With r2SCAN+rVV10, we obtain for UHSe2 (R3m) an electron effective mass of 7.60 m0.
With r2SCAN+U, by a search for non-collinear orders, we obtain for MnOs$_{2}$O$_{6}$ (P$\bar{3}$1m) a total magnetic moment allowing for noncollinear order of 1.11 μB per formula unit.
With DFT-HSE06, we obtain for BaScIO6 (P312) a calculated smallest direct band-gap energy E$_{g}$,dir of 4.37 eV, a calculated band gap in the presence of spin-orbit coupling of 4.37 eV and a calculated spin-orbit-corrected direct band-gap energy of 4.37 eV.
Calculations on C$_{2}$HCl$_{5}$ (P2$_{1}$/c) with r2SCAN+rVV10 shifted to the HSE06 gap yield a RI (long-wavelength limit) of 1.72, a clamped-ion dielectric permittivity ε(∞) of 2.97, an index of refraction n for 589 nm light of 1.75, an optical birefringence (λ → ∞) of 0.147, a 589 nm birefringence of 0.157 and an Abbe number V$_{d}$ of 49.
Calculations on LaMg2 (P63/mmc) with DFT-r2SCAN yield an unscreened intraband plasma energy of 2.47 eV, a smallest principal Drude plasma energy ħω_p of 2.25 eV, an energy of the lowest-lying plasmon of 10.63 eV, a −ε$_{1}$/ε$_{2}$ at 633 nm of 0.74, a solar absorptivity of the opaque material of 32 % and a daylight transmission at 10 nm thickness of 31 %.
With r2SCAN+rVV10 shifted to the HSE06 gap, we obtain for Cs$_{2}$RbAg$_{3}$P$_{2}$ (R$\bar{3}$m) a calculated absorption edge offset above E$_{g}$ of 0.19 eV, a direct absorption onset at α = 10 μm⁻¹ of 2.58 eV, an α at 589 nm (direct transitions only) of 0.00 per μm and an ideal solar cell efficiency for a 0.5 μm thick absorber with direct absorption only of 15.5 %.
Calculations on C$_{2}$H$_{6}$N$_{4}$O$_{4}$PRb (Fdd2) with r2SCAN+rVV10 and r2SCAN yield a stiffness matrix element C$_{11}$ of 47.0 GPa, a stiffness matrix element C$_{12}$ of 22.0 GPa, a stiffness matrix element C$_{13}$ of 24.6 GPa, a stiffness matrix element C$_{22}$ of 65.9 GPa, a stiffness matrix element C$_{23}$ of 17.8 GPa and a stiffness matrix element C$_{33}$ of 39.7 GPa.
Calculations on NaFe(SeO$_{4}$)$_{2}$ (C2/m) with r2SCAN+U yield a ⟨V$_{Bader}$⟩(Na) of 9.0 Å^3, a ⟨V$_{Bader}$⟩(Fe) of 7.5 Å^3, a ⟨V$_{Bader}$⟩(Se) of 8.3 Å^3 and a ⟨V$_{Bader}$⟩(O) of 15.7 Å^3.
With DFT-r2SCAN, we obtain for Sc$_{2}$MgPt$_{2}$ (Immm) a reflectance at 450 nm of 41 %, a reflectance at 550 nm of 45 %, a reflectance at 633 nm of 52 % and a reflectance at 650 nm of 54 %.
With r2SCAN with HSE06's shift, we obtain for Nb$_{0.59}$Ga$_{0.31}$La$_{0.1}$O$_{2.09}$ glass (remark: a learned potential made the glass) a calculated Tauc-plot optical bandgap of 4.415 eV and a real part of the refractive index at 633 nm of 2.046.
Calculations on Mn$_{2}$Ni$_{9}$As (P4/mmm) with DFT-r2SCAN yield an imaginary part of the interband dielectric function at 3 eV of 16 and an imaginary part of the interband dielectric function at 5 eV of 6.5.
Calculations on Sr16V12O39 (P1) with r2SCAN+U yield a stiffness matrix element C$_{11}$ of 283 GPa, a stiffness matrix element C$_{12}$ of 88.5 GPa, a stiffness matrix element C$_{13}$ of 84.8 GPa, a stiffness matrix element C$_{22}$ of 273 GPa, a stiffness matrix element C$_{23}$ of 85.6 GPa and a stiffness matrix element C$_{33}$ of 255 GPa.
With r2SCAN with spin–orbit coupling, we obtain for YAlSi (Cmcm) (remark: The undoped crystal's own electrons and holes change the coefficient by 10 μV/K or more up to 10²¹ per cm³ at 300 K, up to 10²¹ at 600 K and up to 10²¹ at 900 K, and the second set's often at heavier doping and lower temperature too. Those values hang on the overlap, and on giving electrons and holes the same relaxation time. r2SCAN can close a real gap) an intrinsic Seebeck coefficient along the a axis at room temperature of 8 μV K⁻¹, an intrinsic Seebeck coefficient along the a axis at 600 K of 14 μV K⁻¹, an intrinsic Seebeck coefficient along the a axis at 900 K of 18 μV K⁻¹, an intrinsic Seebeck coefficient along the b axis at room temperature of 3 μV K⁻¹, an intrinsic Seebeck coefficient along the b axis at 600 K of 5 μV K⁻¹ and an intrinsic Seebeck coefficient along the b axis at 900 K of 7 μV K⁻¹.
With DFT-r2SCAN, we obtain for K3PaGe2O8 (P-3m1) a potassium 3p occupation number per atom of 6.0, a K 3p-band center vs. VBM (occupied states) of -12.13 eV, a protactinium 6d occupation number per atom of 1.7, a Pa 6d-band center vs. VBM (occupied states) of -3.75 eV, a protactinium 5f occupation number per atom of 1.5 and a Pa 5f-band center vs. VBM (occupied states) of -2.82 eV.
Calculations on FrLiBeF$_{4}$ (P2$_{1}$/c) with DFT-r2SCAN yield a fluorine 2p occupation number per atom of 5.7 and a F 2p-band center vs. VBM (occupied states) of -1.21 eV.
With DFT-r2SCAN, we obtain for Ca$_{2}$MgPt$_{3}$Al$_{4}$ (P$\bar{4}$m2) an EFG tensor eigenvalue V$_{zz}$ for Ca of 1.97 ×10²¹ V/m², a Ca-site field-gradient asymmetry parameter of 0.23, an abs(C$_{Q}$) for Ca of 1.94 MHz, a highest Ca NQR frequency of 0.414 MHz, an EFG tensor eigenvalue V$_{zz}$ for Mg of 0.30 ×10²¹ V/m² and a Mg-site field-gradient asymmetry parameter of 0.00.